We ran PBE on hexagonal CuCo in P6_3/mmc, No. 194 and found that its cell volume is 45.78 Å³, its number of formula units Z is 2 and its volume per atom is 11.45 Å³.

We ran r²SCAN+rVV10 on trigonal Bi4PbSe in P3m1, No. 156 and found that its cell volume is 202.7 Å³ and its number of formula units Z is 1.

When trigonal CsGeO6I in P312, No. 149 is calculated with MS0, the cell volume (Z = 1) is 152.5 Å³.

When cubic PbSnBa2O6 in Fm-3m, No. 225 is calculated with MACE-MPA-0 (machine-learned potential), the cell volume is 620.8 Å³ and the number of formula units Z is 4.

When cubic Sc4NiCuS8 in F-43m, No. 216 is calculated with r2SCAN, the cell volume (56 atoms) is 1124 Å³ and the volume per atom is 20.07 Å³.

When 1T-NbS2 is calculated with optPBE-vdW, the cell volume (Z = 1) is 60.35 Å³.

We ran PET-MAD-S 1.6 (machine-learned potential) on hexagonal InAu6Ag in P-6m2, No. 187 and found that its cell volume (Z = 1) is 145.7 Å³ and its volume per atom is 18.21 Å³.

When hexagonal Ga3RhCa3Ge2 in P-62m, No. 189 is calculated with PBEsol, the cell volume (9 atoms) is 175.8 Å³ and the volume per atom is 19.54 Å³.

When orthorhombic Zr2BaAs in Cmcm, No. 63 is calculated with r2SCAN, the cell volume is 501.0 Å³, the number of atoms in the cell is 16 and the volume per atom is 31.31 Å³.

We ran r2SCAN on orthorhombic BiSc5Se4 in Immm, No. 71 and found that its cell volume is 434.5 Å³ and its number of formula units Z is 2.

When hexagonal BiInCu in P6_3mc, No. 186 is calculated with AM05, the cell volume is 140.1 Å³, the number of formula units Z is 2 and the volume per atom is 23.34 Å³.

We ran HSE06 on cubic Ga6K in Pm-3m, No. 221 and found that its cell volume is 220.3 Å³, its number of formula units Z is 1 and its volume per atom is 31.47 Å³.